Within optB88-vdW, O6Pb2ScTa (space group P4/mbm, #127) (remark: doubtful: it includes the strain energy of another functional's geometry) is found to have a configurational energy (I4/m ordering taken as zero) of 25.40 meV/atom.